Formula, Symmetry, Theory, Result
Cd1 Ge1 O4 Zn1, No. 51, r²SCAN, volume of the conventional unit cell (Z = 2) 163.3 Å³; volume per atom 11.67 Å³
Cu4S3O, I-42m, r²SCAN, cell volume (Z = 2) 252.0 Å³
Bi2 O10 Se3, No. 15, HSE06, cell volume (60 atoms) 936.6 Å³
TmEu2Sn5, Cmcm, PBE+U, unit-cell volume (Z = 4) 906.9 Å³